PET-OMat-S (machine-learned potential) gives RuCo<sub>3</sub> (P-6m2, hexagonal) a cell volume (4 atoms) of 46.94 Å³.
r2SCAN+rVV10 predicts that Li<sub>3</sub>ScI<sub>6</sub> (C2, monoclinic) has a unit-cell volume of 627.6 Å³ and a number of atoms in the cell of 20.
DFT (r2SCAN) predicts that ZrGe2Si3N8 (Cc) has a cell volume V of 679.5 Å³ and a number of atoms in the cell of 56.
SevenNet-0 (machine-learned potential) predicts that ZrSiC2 (P3m1) has a volume of the conventional unit cell (Z = 3) of 159.8 Å³ and a volume per atom of 13.32 Å³.
MACE-MPA-0 (machine-learned potential) gives GdCoSn2 (Cmmm) a cell volume V of 357.6 Å³ and a number of formula units Z of 4.
DFT (PBE) gives Al<sub>2</sub>H<sub>3</sub>P<sub>3</sub>O<sub>9</sub> (P6<sub>3</sub>/m, hexagonal) a volume of the unit cell (Z = 2) of 402.8 Å³.
PET-OMat-S (machine-learned potential) predicts that Ni<sub>5</sub>As (C2/m, monoclinic) has a volume of the unit cell (Z = 4) of 272.3 Å³.
optPBE-vdW gives LaCrCl<sub>6</sub> (Fm-3m, cubic) a unit cell volume of 1080 Å³ and a number of formula units Z of 4.
PET-OMAD-S (machine-learned potential) gives Sc<sub>6</sub>IrTeSe (P-62c, hexagonal) a unit cell volume of 367.8 Å³, a number of formula units Z of 2 and a volume per atom of 20.44 Å³.
PET-OMAD-S+D3(BJ) (machine-learned potential) predicts that MgSbSe<sub>3</sub> (R-3, rhombohedral) has a volume of the conventional unit cell (hexagonal axes, Z = 6) of 720.9 Å³.
hybrid DFT (HSE06) gives HfRuIrSi<sub>2</sub> (I-4m2, tetragonal) a cell volume V of 152.2 Å³ and a number of atoms in the cell of 10.
DFT (r2SCAN) predicts that Ta<sub>4</sub>NiB (P4/mcc, tetragonal) has a volume of the unit cell (12 atoms) of 173.9 Å³ and a volume per atom of 14.49 Å³.
hybrid DFT (HSE06) gives MgGe2 (R-3m) a unit cell volume (hexagonal axes) of 188.0 Å³ and a number of atoms in the cell of 9.
optB86b-vdW gives WB2 (R-3m) a unit cell volume (hexagonal axes) of 86.11 Å³ and a number of atoms in the cell of 9.
SCAN predicts that SrMg<sub>2</sub>As<sub>2</sub> (I4/mmm, tetragonal) has a cell volume of 242.3 Å³, a number of atoms in the cell of 10 and a volume per atom of 24.23 Å³.
PET-OMat-S+D3(BJ) (machine-learned potential) gives In2O3 (Pbcn) a unit cell volume (20 atoms) of 252.5 Å³.
PET-MAD-S 1.6 (machine-learned potential) gives 2H-CuGaO<sub>2</sub> (P6<sub>3</sub>/mmc, hexagonal) a conventional cell volume (8 atoms) of 87.23 Å³.
PET-OMAD-S (machine-learned potential) predicts that TaSb<sub>2</sub> (P4/nmm, tetragonal) has a volume of the conventional unit cell (Z = 2) of 133.0 Å³.
PET-OMAD-S (machine-learned potential) predicts that HfVSiGe (Pmm2) has a conventional cell volume (Z = 2) of 124.5 Å³ and a volume per atom of 15.56 Å³.
DFT (r2SCAN) predicts that In2AlNSb2 (I-4m2) has a cell volume (Z = 2) of 308.3 Å³.
r2SCAN+rVV10 gives AuSbTe (P2<sub>1</sub>3, cubic) a unit cell volume (Z = 4) of 317.5 Å³.
HSE12 gives Mo<sub>2</sub>NbSi<sub>2</sub> (P4/mbm, tetragonal) a unit cell volume (Z = 2) of 145.2 Å³.
r2SCAN+D3(BJ) gives InGaSeTe (P3m1, trigonal) a unit cell volume of 240.6 Å³ and a number of formula units Z of 2.
DFT (r2SCAN) gives Sr<sub>2</sub>Ga<sub>2</sub>TaSbO<sub>10</sub> (P2/c, monoclinic) a conventional cell volume (32 atoms) of 433.3 Å³.
MACE-MPA-0 (machine-learned potential) gives Sr2PdZn (R3m) a conventional cell volume (hexagonal axes, Z = 3) of 406.2 Å³.
DFT (PBEsol) gives B33 CuZr a volume of the unit cell (8 atoms) of 135.5 Å³.
hybrid DFT (HSE06) predicts that CrP (P6<sub>3</sub>/mmc, hexagonal) has a unit-cell volume (Z = 2) of 47.11 Å³.
MACE-MPA-0 (machine-learned potential) predicts that CsRbOsO<sub>4</sub> (I-4, tetragonal) has a cell volume V (14 atoms) of 388.6 Å³.
hybrid DFT (HSE06) gives NiAgSn<sub>6</sub> (R-3, rhombohedral) a unit cell volume (hexagonal axes, Z = 3) of 579.9 Å³.
DFT (PBEsol) gives Au<sub>3</sub>In (Pm-3m, cubic) a unit cell volume of 71.64 Å³, a number of atoms in the cell of 4 and a volume per atom of 17.91 Å³.
DFT (r2SCAN) predicts that As2O5 (C2/c) has a conventional cell volume of 318.6 Å³, a number of atoms in the cell of 28 and a volume per atom of 11.38 Å³.
DFT (r2SCAN) predicts that ScRuB4 (Cmmm) has a cell volume V (24 atoms) of 225.8 Å³ and a volume per atom of 9.410 Å³.